Computed values

C2CsCu (space group P4_2/mmc)
functional: r2SCAN-L
atomic volume: 28 Å^3/atom

Na4GaVN4 (space group P21212)
functional: DFT-r2SCAN
compression modulus: 73 GPa

CuLaSTe (space group P2_1/c)
functional: DFT-r2SCAN
magnitude of CQ(Cu): 9.23 MHz
position of the highest-frequency peak in the copper NQR spectrum: 4.78 MHz
EFG Vzz (Te): 22.8 ×10²¹ V/m²
tellurium electric field gradient (EFG) asymmetry parameter: 0.58
EFG Vzz (S): 3.62 ×10²¹ V/m²
sulfur electric field gradient (EFG) asymmetry parameter: 0.51

AlLa2Pt4Sn3 (space group P-4m2)
functional: DFT-r2SCAN
bare intraband plasma frequency ħω_p: 4.21 eV
lowest principal unscreened plasma frequency: 2.61 eV
lowest plasmon excitation energy: 12.87 eV
solar absorptance αs (opaque): 43 %
VLT (10 nm film): 34 %
width of the hyperbolic frequency range: 0.00 eV

CaGeSiZn2 (space group Cmcm)
functional: r2SCAN+SOC
atomic volume: 19 Å^3/atom

Al4ErMo2 (space group I4/mmm)
functional: DFT-r2SCAN
atomic volume: 17 Å^3/atom

CuHfZr (space group I4mm), (103) surface
functional: DFT-r2SCAN
E_surf: 1.9 J/m2

Fe6GaGe (space group P4/mmm)
functional: DFT-r2SCAN
Fe 3d contribution to N(EF) in states per eV per Fe atom: 0.56
Ga 4s contribution to N(EF) in states per eV per Ga atom: 0.040
Ga 4p contribution to N(EF) in states per eV per Ga atom: 0.22
Ge 4s contribution to N(EF) in states per eV per Ge atom: 0.041
Ge 4p contribution to N(EF) in states per eV per Ge atom: 0.25